Computed values

At the AFQMC on cohesion (with the RPA's size correction) level, thortveitite-type calcium pyroarsenate shows a cohesive energy from auxiliary-field quantum Monte Carlo of 4.96 eV atom⁻¹ and a correlation fraction of the cohesive energy (E$_{coh}$^corr/E$_{coh}$) of 42 %.